Computed values

LiSr3FeO6 [R-3c, #167]; HSE06; computed E_gap 2.73 eV
8H-silicon carbide [P63mc, #186], at a pressure of 7.5 GPa; HSE06; computed E_gap 2.68 eV; vs observed: SiC (8H, P63mc) at ambient pressure: band gap = 2.86 eV (indirect, exciton gap)
yttrium oxide (Y2O3) [P42/mcm, #132]; r2SCAN; computed E_gap 0.90 eV; vs observed: Y2O3 (Ia-3): band gap = 5.6 eV (approximate)
nitronium hexafluoroarsenate ((NO2)AsF6) [C2/m, #12], start: r²SCAN; GW (G0W0@r2SCAN); computed E_gap 9.59 eV
TlLa(SeO3)2 [C2/c]; HSE06; computed E_gap 4.92 eV
ordered Ta0.5Nb0.5Cr2 [F-43m, #216]; HSE06; computed E_gap 0.00 eV
bismuth indate (BiInO3) [C2/c, #15]; r2SCAN; computed E_gap 3.44 eV
Ba0.9Ca0.1MoO4 [I41/a, #88], random alloy; HSE06; computed E_gap 5.47 eV